crystal  symmetry  method  result
CsInSnBr6  P312  r2SCAN+rVV10  abs(CQ) for Br 156 MHz; max. NQR freq. (Br) 87.9 MHz
Sr3Pd2Zn3  Cmcm  r²SCAN  shortest Pd–Zn bond length 2.58 Å; shortest Sr–Zn bond length 3.14 Å; shortest Sr–Pd bond length 3.23 Å